First-principles data

Calculations on rhombohedral calcium tin bromide (Ca$_{2}$SnBr$_{6}$) (R$\bar{3}$m, #166) with r2SCAN+rVV10 yield a hole eff. mass (ab plane) of 2.0 m_e.
With PET-OMat-S (machine-learned potential), we obtain for CrNbWN3 (P3m1) (remark: not the ground state) a mean atomic volume of 10.1 Å3/atom.
With r2SCAN with HSE06 band edges, we obtain for N on S's site in stannite CuZn2InS4 (I-42m) (remark: further charges may be stable) an unpaired-electron count n$_{unp}$ at a net charge of 0 of 1 and an unpaired-electron count n$_{unp}$ at a net charge of -1 of 0.00.
Calculations on monoclinic CaTi$_{2}$TeO$_{8}$ (C2/m, #12) with r2SCAN yield a stiffness matrix element C$_{11}$ of 115 GPa, a stiffness matrix element C$_{12}$ of 53.8 GPa, a stiffness matrix element C$_{13}$ of 5.0 GPa, a stiffness matrix element C$_{22}$ of 352 GPa, a stiffness matrix element C$_{23}$ of 149 GPa and a stiffness matrix element C$_{33}$ of 275 GPa.
Calculations on orthorhombic intermetallic PtCu$_{2}$Al$_{6}$ (Immm, #71) with r2SCAN yield a resistivity–mean free path product along the worst axis of 10.6 ×10⁻¹⁶ Ω m².
Calculations on triclinic YPS$_{4}$ (P$\bar{1}$, #2) with r2SCAN+rVV10 yield a compression modulus of 23 GPa.
With r2SCAN+rVV10, we obtain for a randomly mixed alloy of Sn$_{0.939}$Si$_{0.061}$Se$_{2}$ (P$\bar{3}$m1, #164) an alloy formation energy relative to the end members of 6.2 meV atom⁻¹, a ΔH$_{mix}$/[x(1 − x)] of 0.326 eV per shared site, a ρ of 5.76 g/cm^3 and a relative volume of mixing ΔV$_{mix}$/V$_{Vegard}$ of 0.2 %.
With r2SCAN, we obtain for the 193Ir nuclear gamma resonance (NGR) spectrum of orthorhombic intermetallic Ni$_{3}$RhIr$_{2}$ (Fddd, #70) an Ir isomer shift δ (vs. Ir metal) of 0.89 mm/s.
Calculations on tetragonal calcium nickel nitride (Ca$_{2}$NiN$_{2}$) (I4/mmm, #139) with r2SCAN shifted to the HSE06 gap yield a calculated absorption onset relative to the band gap of 0.57 eV, an E$_{onset}$ (direct absorption, α = 10/μm) of 3.22 eV, an absorption coefficient at 589 nm from direct transitions of 0.00 per μm and a theoretical maximum power conversion efficiency of a 0.5 μm thick solar cell from direct absorption of 5.4 %.
With r2SCAN, we obtain for cubic intermetallic TiCr$_{2}$ (Fd$\bar{3}$m, #227) an absorptive part of the interband relative permittivity at 3 eV of 20 and an absorptive part of the interband relative permittivity at 5 eV of 9.2.
With r2SCAN+U, we obtain for monoclinic radium neptunium oxide (Ra$_{3}$NpO$_{6}$) (C2/m, #12) a mean atomic volume of 19.6 Å3/atom.
Calculations on tetragonal thallium barium lanthanum fluoride (TlBa$_{2}$LaF$_{8}$) (I$\bar{4}$m2, #119) with r2SCAN yield a calculated minimum direct band gap with spin-orbit coupling of 5.20 eV.
With r2SCAN, we obtain for ZnNiSi2O6 (C2/c) an absorption length at 30.4 nm (TDDFT) of 16.3 nm, an absorption length at 58.4 nm (TDDFT) of 6.3 nm, a TD-DFT reflectivity R at λ = 30.4 nm of 0.98 % and a TD-DFT reflectivity R at λ = 58.4 nm of 15.5 %.
With r2SCAN+U, we obtain for monoclinic SrV(PO$_{4}$)$_{2}$ (C2/m, #12) a compression modulus of 76 GPa.
With r2SCAN, we obtain for orthorhombic GaIn$_{3}$PAs$_{3}$ (Pmm2, #25) a mean atomic volume of 26.2 Å3/atom.
Calculations on Fr2CoF5 (Pmmm) with r2SCAN+U yield a ΔH$_{f}$ of -2.63 eV atom⁻¹.
Calculations on hexagonal magnesium iridium zinc silicide (MgIrZnSi) (P$\bar{6}$m2, #187) with r2SCAN yield a shortest Ir–Si distance of 2.37 Å and a shortest Mg–Zn distance of 2.71 Å.
With r2SCAN, we obtain for hexagonal Sc$_{3}$Ru$_{3}$Ge$_{2}$Si (P$\bar{6}$2m, #189) a bare intraband plasma frequency ħω_p of 2.72 eV, a lowest bare plasma energy over all polarisations of 0.70 eV, a lowest plasmon frequency of 19.20 eV, an opaque-surface solar absorptance α$_{sol}$ of 46 %, a VLT (10 nm film) of 24 % and a hyperbolic window width of 0.27 eV.
With r2SCAN+rVV10 and r2SCAN, we obtain for 1T-HfS$_{2}$ (P$\bar{3}$m1, #164) a frequency ω of the strongest infrared-active mode of 158 cm^-1, an infrared intensity I$_{IR}$ of the strongest IR-active phonon of 1749 km/mol, a summed IR intensity ΣI_IR of 1826 km/mol and a maximum polar LO phonon wavenumber of 329 cm^-1.
With HSE06, we obtain for hexagonal intermetallic IrCo$_{11}$ (P$\bar{6}$m2, #187) (remark: doubtful: it includes the strain energy of another functional's geometry) a ΔH$_{f}$ of 0.01 eV atom⁻¹.
Calculations on orthorhombic intermetallic CaGa (Cmcm, #63) with r2SCAN yield an optical reflectivity R at 450 nm of 51 %, an optical reflectivity R at 550 nm of 54 %, an optical reflectivity R at 633 nm of 62 % and an optical reflectivity R at 650 nm of 63 %.
Calculations on triclinic cesium silver selenide (Cs$_{2}$AgSe$_{6}$) (P$\bar{1}$, #2) with r2SCAN+rVV10 yield an intraband plasma frequency of 1.47 eV, a root mean square (RMS) electron velocity on the Fermi surface of 3.61 ×10⁵ m/s, an interconnect figure of merit ρλ of 82.8 ×10⁻¹⁶ Ω m², a smallest principal plasma frequency of 0.20 eV, an ω$_{p}$,max of 2.47 eV and a ρλ product along the best axis of 29.6 ×10⁻¹⁶ Ω m².
With r2SCAN+rVV10, we obtain for Sr4Se3 (R-3m) a CIE 1976 lightness of 48, a colour parameter a* of -12, a CIELAB b* (+ yellow, − blue) of 13 and a chroma in the CIE L*a*b* colour space of 18.
Calculations on tetragonal barium lead cadmium fluoride (BaPbCd$_{2}$F$_{8}$) (I$\bar{4}$m2, #119) with r2SCAN yield a ΔH$_{f}$ of -2.89 eV atom⁻¹.
With r2SCAN, we obtain for cubic lanthanum titanium oxide (La$_{2}$Ti$_{3}$O$_{9}$) (I23, #197) a V$_{zz}$(La) of 28.7 ×10²¹ V/m², an asymmetry parameter η of the La EFG tensor of 0.00, a La NQCC (absolute value) of 143 MHz, a highest La NQR frequency of 30.7 MHz, a V$_{zz}$(Ti) of 2.45 ×10²¹ V/m² and an asymmetry parameter η of the Ti EFG tensor of 0.86.
Calculations on the (10-10) surface of Ag2InGaO4 (P-3m1) (ending in AgO2 over InGa, from the bulk band edges) with HSE06 yield a surface electron affinity (EA) of 4.67 eV.
Calculations on a Mg vacancy (V$_\text{Mg}$) in trigonal bismuth magnesium oxide (Bi$_{2}$Mg$_{4}$O$_{9}$) (P$\bar{3}$c1, #165) (4d position, fractional coordinates 1/3, 2/3, 0.31) with HSE06 yield a (0/−2) CTL above the VBM of 1.55 eV and a (0/−2) CTL below the CBM of 1.30 eV.
With r2SCAN, we obtain for the (010) surface of BaSn2O3 (C2/c) (ending in Ba over O) an E$_{surf}$ of 0.65 J/m².
With SG4, we obtain for the (010) facet of monoclinic indium aluminum fluoride (In$_{2}$AlF$_{6}$) (C2/m, #12) (3.6 Å thick) a density of states N(E) averaged over approximately E$_{F}$ ± 0.2 eV of 0.068 states/eV per atom.
With r2SCAN, we obtain for orthorhombic intermetallic Sr$_{2}$MgCu (Amm2, #38) a ΔH$_{f}$ of 0.03 eV atom⁻¹.
Calculations on Y5Cu4In (P4/mmm) with r2SCAN (remark: metallic, and in good metals electrons carry most of the heat) yield a B/G of 2.04, a longitudinal sound velocity of 4.39 km s⁻¹, a S-wave velocity V$_{S}$ of 2.39 km s⁻¹, an average sound velocity of 2.67 km s⁻¹, a Debye temperature of 284 K and a minimum phonon thermal conductivity of 0.65 W/mK.
Calculations on triclinic C$_{16}$H$_{11}$N$_{4}$O$_{3}$Re (P$\bar{1}$, #2) with r2SCAN+rVV10 yield a VB1–VB2 splitting of 0.00 eV.